First-principles data

chalcopyrite CdGeP2 (I-42d) by HSE06 → volume of the unit cell 359.9 Å³, number of formula units Z 4
beta-quartz GeO2 (P6222) by rigid-ion Morse (force field) → volume of the unit cell (9 atoms) 153.8 Å³
ScGaAlN₃ (I4mm, tetragonal) by CHGNet 0.3.0+D3(BJ) (machine-learned potential) → volume of the unit cell (12 atoms) 116.9 Å³
βII-Li₂FeSiO₄ by r2SCAN+U → volume of the unit cell (16 atoms) 164.2 Å³, volume per atom 10.26 Å³
ordered Cd₀.₅Hg₀.₅Se (Cm, monoclinic) by GGA-PBEsol → volume of the unit cell (24 atoms) 683.8 Å³, volume per atom 28.49 Å³
scotlandite (PbSO₃) by SevenNet-l3i5 (machine-learned potential) → volume of the unit cell (10 atoms) 155.6 Å³
body-centered cubic Nb by r²SCAN → volume of the unit cell 36.59 Å³, number of atoms in the cell 2, volume per atom 18.29 Å³
LiPbTiH₆ (I4̄m2, tetragonal) by PET-OMat-S (machine-learned potential) → volume of the unit cell (18 atoms) 209.9 Å³
PrZrGe (I4/mmm) by r²SCAN → volume of the unit cell 302.8 Å³, number of formula units Z 4
Sr2MgGa4Al3 (P-4m2) by r²SCAN → volume of the unit cell (Z = 1) 218.1 Å³
InAlAs₂ (P3m1, trigonal) by GFN1-xTB (tight binding) → volume of the unit cell 292.7 Å³, number of formula units Z 3, volume per atom 24.39 Å³
CdZnO2 (Pmc21) by PET-OMat-S (machine-learned potential) → volume of the unit cell 116.5 Å³, number of formula units Z 2
LaPd₂Al₂ (P4/nmm, tetragonal) by r²SCAN → volume of the unit cell 197.2 Å³, number of atoms in the cell 10
MgZn₃O₄ (Cm, monoclinic) by GGA-PBE → volume of the unit cell 197.0 Å³, number of formula units Z 2
HgAlTlSnBr₄ (Cm, monoclinic) by r2SCAN+D3(BJ) → volume of the unit cell (Z = 2) 500.2 Å³
MoO3 (P4/nmm) by MACE-MPA-0 (machine-learned potential) → volume of the unit cell 118.6 Å³, number of atoms in the cell 8
MoTlOCl₄ (C2, monoclinic) by vdW-DF-C09 → volume of the unit cell (14 atoms) 306.2 Å³, volume per atom 21.87 Å³
In₇Sn₂ (P3̄1m, trigonal) by r²SCAN → volume of the unit cell 239.8 Å³, number of atoms in the cell 9
Mg₅MnV₂O₈ (I2₁2₁2₁, orthorhombic) by r2SCAN+U → volume of the unit cell 621.4 Å³, number of formula units Z 4
LiAgMgI4 (I-4) by r²SCAN → volume of the unit cell (Z = 2) 520.0 Å³
Pd₈In₂Se (P4/mmm, tetragonal) by LDA → volume of the unit cell (11 atoms) 170.1 Å³
Ca₂Y₃N₄ (R3̄m, rhombohedral) by GGA-PBEsol → volume of the unit cell (hexagonal axes) 460.1 Å³, number of atoms in the cell 27, volume per atom 17.04 Å³
Cd5SeTe4 (Cm) by Stillinger-Weber (force field) → volume of the unit cell (20 atoms) 653.3 Å³
Cs₂ScAgF₆ (Fm3̄m, cubic) by GGA-PBEsol → volume of the unit cell (40 atoms) 710.2 Å³